Calculated properties

monoclinic GeSi2 [No. 8]
functional: PET-MAD-S 1.6 (machine-learned potential)
volume of the conventional unit cell: 503.4 Å³
number of atoms in the cell: 24
volume per atom: 20.97 Å³

magnesite (magnesium carbonate) [No. 167]
functional: MACE-MPA-0 (machine-learned potential)
volume of the conventional unit cell (hexagonal axes, Z = 6): 289.9 Å³

triclinic Au2Mn2O5 [No. 2]
functional: r2SCAN+U
volume of the conventional unit cell (Z = 4): 448.9 Å³
volume per atom: 12.47 Å³

rocksalt calcia [No. 225]
functional: DFT-PBEsol
volume of the conventional unit cell: 108.3 Å³
number of formula units Z: 4

Hg2Cd3S3Te2 [R3m]
functional: DFT-r2SCAN
volume of the conventional unit cell (hexagonal axes): 879.0 Å³
number of formula units Z: 3

tetragonal NaSiBO4 [No. 82]
functional: DFT-PBE
volume of the conventional unit cell (14 atoms): 155.1 Å³

rhombohedral MnCo3O6 [No. 146]
functional: r2SCAN+U
volume of the conventional unit cell (hexagonal axes, 30 atoms): 273.9 Å³

monoclinic SnAuAs [No. 5]
functional: DFT-PBEsol
volume of the conventional unit cell: 289.0 Å³
number of formula units Z: 4
volume per atom: 24.08 Å³